formula; space group; method; remark; result
Mn6NO; R-3; SevenNet-l3i5 (machine-learned potential); not the ground state; unit cell volume (hexagonal axes, 24 atoms) 280.4 Å³
trigonal CrBi3As; P3; r2SCAN+rVV10; -; cell volume (Z = 16) 2265 Å³
trigonal Zr3Br2Cl4; P3m1; r2SCAN+rVV10; -; "unit cell volume 208.3 Å³; number of formula units Z 1; volume per atom 23.14 Å³"
orthorhombic CsPbBr3; Pnma; optB86b-vdW; it relaxed far from the starting structure; "volume of the conventional unit cell (20 atoms) 785.4 Å³; volume per atom 39.27 Å³"
tetragonal Tl2TaF7; P-4m2; r2SCAN; -; "unit cell volume 362.8 Å³; number of formula units Z 2"
In2S2Se; P-3m1; LDA; -; cell volume (5 atoms) 128.5 Å³
rhombohedral Sn2Mg2SeTe3; R-3m; PBEsol; -; "unit cell volume (hexagonal axes) 652.7 Å³; number of formula units Z 3"
orthorhombic Ca2PdAu; Cmmm; vdW-DF3-opt1; -; unit cell volume (Z = 2) 174.5 Å³
triclinic NpCl2F2; P-1; r2SCAN+rVV10; -; unit cell volume (10 atoms) 218.1 Å³
cubic Re3Si; Pm-3n; HISS; -; "unit cell volume (8 atoms) 110.8 Å³; volume per atom 13.86 Å³"
K4CdP2; R-3m; PBE; -; unit cell volume (hexagonal axes, Z = 3) 774.6 Å³
tetragonal Cu2GaTlS4; I-42m; LDA; -; cell volume V (16 atoms) 310.9 Å³